Compound; Space group; System; Theory; Remark; Result
AlPd₂Sc₂; Immm; -; r²SCAN; -; "optical dielectric constant (real part, 633 nm) -4.8; imaginary part of the relative permittivity at 633 nm 12"
KP; P2₁2₁2₁; -; HSE06; -; "calculated minimum direct band gap 1.81 eV; calculated E_g (with SOC) 1.81 eV"
SiAsSe; Pnna; at 600 K; r²SCAN+rVV10; -; "median phonon group velocity (heat-carrying modes, minimum-κ direction) 1.3 km/s; τ_median of heat carriers along the axis of smallest κ 27 ps"
PuThBr₅; P2₁/m; -; r²SCAN+rVV10; -; net spin moment 0.00 μB/atom
Au₄Sc₃Si₂; C2/m; -; r²SCAN; -; "electric field gradient V_zz at Si 3.31 ×10²¹ V/m²; asymmetry parameter η of the Si EFG tensor 0.29"
Cu₃FrS₂; P-3m1; neutral native Cu interstitial, 36-atom cell, from the pure elements; HSE06; doubtful: it includes the strain energy of another functional's geometry; E_f 2.24 eV
SnZnO₂; C2/m; -; HSE06; -; calculated band gap 2.40 eV
Pt₂CuCaO₆; Cmmm; temperature: 300; Boltzmann equation in r²SCAN; without scattering by spins; "r2SCAN BTE lattice thermal conductivity at room temperature, averaged over x, y and z 38.35 W/(m K); lattice contribution to the thermal conductivity along the least conducting axis at room temperature, calculated by solving the BTE with the r²SCAN functional 25.63 W/(m K); max/min LTC anisotropy at room temperature (DFT-r2SCAN + BTE) 2.24"